According to LAK, hexagonal Hf$_2$Se (P6$_3$/mmc) has a conventional cell volume of 128.7 Å³, a number of formula units Z of 2 and a volume per atom of 21.45 Å³. According to PET-OMat-S (machine-learned potential), CuZrWO6 (P42nm) has a conventional cell volume of 217.6 Å³, a number of atoms in the cell of 18 and a volume per atom of 12.09 Å³.